- InScAlN3 (Imm2): DFT (PBE) unit cell volume 132.5 Å³, number of formula units Z 2
- trivanadium heptoxide (P63/m, #176): r2SCAN+U conventional cell volume 309.4 Å³, number of atoms in the cell 20